Computed values

crystal & space group & theory & result \\
\hline
Cd6S4SeTe & P3m1 & Stillinger-Weber (force field) & cell volume 319.9 Å³; number of atoms in the cell 12; volume per atom 26.66 Å³ \\
CN & F-43m & DFT-PBEsol & unit-cell volume 47.93 Å³; number of formula units Z 4 \\